crystal & space group & functional & remark & ΔE_rxn for decomposition yielding solid iodine [eV per I atom] \\
\hline
Cs6PtSeI2 & No. 99 & r²SCAN+rVV10 & the crystal is unstable & 3.33 \\